crystal, functional, remark, electronic contribution to the dielectric constant, ε(0)
amorphous Si38As29Se33, r²SCAN+rVV10, a learned potential made the glass, 7.64, 9.94
amorphous C38H24B20N18 at 3.118 g/cm³, r²SCAN+rVV10, a learned potential made the glass; the glass is under strong stress, 7.59, 10.0
"non-crystalline Hf–La–O–N (21.4 at.% Hf, 18.3 at.% La, 40.4 at.% O and 19.9 at.% N)", r²SCAN+rVV10, a learned potential made the glass, 5.11, 24.9
"non-crystalline Hf–Al–Ti–O (24.2 at.% Hf, 7.3 at.% Al, 3.1 at.% Ti and 65.5 at.% O)", r²SCAN+rVV10, a learned potential made the glass, 4.15, 18.3
amorphous Sn60Zn40 oxide, r²SCAN+rVV10, a learned potential made the glass, 4.32, 15.3
"non-crystalline In–Ga–Sn–O (18 at.% In, 11.5 at.% Ga, 8.8 at.% Sn and 61.8 at.% O)", r²SCAN+rVV10, a learned potential made the glass, 4.22, 15.0
amorphous Zn66Al34 oxide, r²SCAN+rVV10, a learned potential made the glass, 3.45, 11.4
amorphous Al51Ta49 oxide, r²SCAN+rVV10, a learned potential made the glass, 3.51, 12.7
non-crystalline GeTeS (atomic ratio Ge:Te:S = 43:17:40), r²SCAN+rVV10, a learned potential made the glass, 9.23, 17.0
"non-crystalline Sn–Zn–Ga–Al–O (21.2 at.% Sn, 7.4 at.% Zn, 5.2 at.% Ga, 3.4 at.% Al and 62.8 at.% O)", r²SCAN+rVV10, a learned potential made the glass, 3.98, 13.9
"non-crystalline Si–Al–Sr–O–N (22.9 at.% Si, 13 at.% Al, 3.5 at.% Sr, 44.2 at.% O and 16.4 at.% N)", r²SCAN+rVV10, a learned potential made the glass, 2.91, 7.90
"non-crystalline Ta–Bi–Te–O (11.6 at.% Ta, 4.5 at.% Bi, 16.1 at.% Te and 67.8 at.% O)", r²SCAN+rVV10, a learned potential made the glass, 4.64, 25.4
"non-crystalline SiNOH (atomic ratio Si:N:O:H = 30:17:10:43, density 2.040 g/cm³)", r²SCAN+rVV10, a learned potential made the glass, 3.38, 5.67
"non-crystalline Si–Al–B–Ti–O (19.3 at.% Si, 8.9 at.% Al, 5 at.% B, 2.5 at.% Ti and 64.3 at.% O)", r²SCAN+rVV10, a learned potential made the glass, 2.35, 4.81
"non-crystalline BN:H (51 at.% B, 21 at.% N and 28 at.% H, density 2.017 g/cm³)", r²SCAN+rVV10, a learned potential made the glass, 4.98, 6.58
"non-crystalline Si–La–Ti–O (19.9 at.% Si, 12.8 at.% La, 2.8 at.% Ti and 64.5 at.% O)", r²SCAN+rVV10, a learned potential made the glass, 3.10, 12.2
amorphous La40Al38Ge22 oxide, r²SCAN+rVV10, a learned potential made the glass, 3.38, 13.5